Calculated properties

According to PET-OMat-S (machine-learned potential), trigonal In₃Ag₂Co₂Sb₃ (space group #156) has a cell volume V (10 atoms) of 219.7 Å³.

At the PET-OMat-S (machine-learned potential) level, hexagonal Ti₂VC (space group #194) shows a unit cell volume (8 atoms) of 107.2 Å³.

According to r²SCAN+rVV10, orthorhombic MgTaSbO₆ (space group #65) has a unit cell volume of 404.3 Å³, a number of atoms in the cell of 36 and a volume per atom of 11.23 Å³.

According to r²SCAN, tetragonal SrRu₂Ge₂ (space group #139) has a unit cell volume of 192.9 Å³, a number of formula units Z of 2 and a volume per atom of 19.29 Å³.

According to r²SCAN+rVV10, tetragonal Ba₅Bi₃F (space group #140) has a unit cell volume (36 atoms) of 1411 Å³.

According to SevenNet-0 (machine-learned potential), cubic AuPF₆ (space group #216) has a unit cell volume (32 atoms) of 469.1 Å³.

At the r²SCAN+rVV10 level, orthorhombic SnO (space group #57) shows a cell volume of 141.6 Å³ and a number of atoms in the cell of 8.

At the r²SCAN level, hexagonal Hf₃Ta₃GeSi₂ (space group #189) shows a conventional cell volume (Z = 1) of 159.5 Å³.

At the rigid-ion Morse (force field) level, cubic CaGeO₃ perovskite (space group #221) shows a unit cell volume (Z = 1) of 52.59 Å³.

At the r²SCAN+rVV10 level, monoclinic RhVS₃ (space group #10) shows a cell volume V of 336.0 Å³ and a number of atoms in the cell of 20.

According to r²SCAN, hexagonal CuAlBi (space group #186) has a unit cell volume (6 atoms) of 129.3 Å³.

At the r²SCAN level, trigonal Ge₇Si (space group #156) shows a volume of the conventional unit cell (8 atoms) of 179.3 Å³.

According to GGA-PBEsol, orthorhombic TaAg (space group #67) has a unit cell volume (8 atoms) of 136.8 Å³.

According to HSE, tetragonal MgHgZn₂Se₄ (space group #121) has a unit cell volume of 405.9 Å³ and a number of formula units Z of 2.

At the r²SCAN level, Ti6W5Ru (space group Immm) shows a cell volume V (Z = 2) of 376.3 Å³ and a volume per atom of 15.68 Å³.

At the HSEsol level, tetragonal Li₂Be₂PAs (space group #99) shows a unit cell volume of 80.22 Å³ and a number of formula units Z of 1.

According to r²SCAN, monoclinic CdMg₂Zn₂STe₄ (space group #8) has a unit cell volume of 594.4 Å³ and a number of formula units Z of 2.

According to HSE, tetragonal Hf₃Mn₂Ag (space group #123) has a cell volume of 103.3 Å³ and a number of atoms in the cell of 6.

At the r²SCAN+rVV10 level, cubic BiRhTe (space group #198) shows a cell volume V of 279.4 Å³ and a number of formula units Z of 4.

At the PET-OMat-S (machine-learned potential) level, monoclinic CaNi₅Se₆ (space group #12) shows a volume of the conventional unit cell (Z = 2) of 419.3 Å³.

According to HSEsol, orthorhombic BaHgSe₂ (space group #26) has a unit cell volume of 487.4 Å³ and a number of atoms in the cell of 16.

According to r²SCAN, trigonal InGaAsSb (space group #156) has a unit-cell volume of 115.5 Å³, a number of formula units Z of 1 and a volume per atom of 28.89 Å³.

According to DFT-LDA, orthorhombic SrCaO₂ (space group #62) has a conventional cell volume of 239.8 Å³ and a number of formula units Z of 4.

At the r²SCAN level, monoclinic Ba₂SiSe₄ (space group #11) shows a unit-cell volume of 431.5 Å³, a number of atoms in the cell of 14 and a volume per atom of 30.82 Å³.

At the r²SCAN+rVV10 level, rhombohedral B4C (space group R-3m) shows a unit cell volume (hexagonal axes, Z = 9) of 330.8 Å³.

According to r²SCAN+rVV10, Mg3Si2Te6 (space group P-31c) has a conventional cell volume (22 atoms) of 631.6 Å³.

According to HSE06+D3, trigonal Cd₃(SO₄)F₄ (space group #147) has a unit-cell volume (Z = 2) of 312.2 Å³ and a volume per atom of 13.01 Å³.

According to GGA-PBEsol, trigonal Ga₃PBi₂ (space group #156) has a unit cell volume (Z = 1) of 165.7 Å³ and a volume per atom of 27.61 Å³.

At the PET-OMAD-S (machine-learned potential) level, MgCdZnS3 (space group C2221) shows a unit cell volume (Z = 4) of 529.0 Å³ and a volume per atom of 22.04 Å³.

At the GGA-PBEsol level, Ni3RhGa4 (space group R3) shows a volume of the unit cell (hexagonal axes) of 303.8 Å³, a number of formula units Z of 3 and a volume per atom of 12.66 Å³.

At the GGA-PBEsol level, orthorhombic RbLi₅O₆ (space group #44) shows a unit cell volume of 271.5 Å³ and a number of atoms in the cell of 24.

According to r²SCAN, hexagonal Li₃Sr₃P₂Sb (space group #189) has a conventional cell volume (9 atoms) of 216.1 Å³.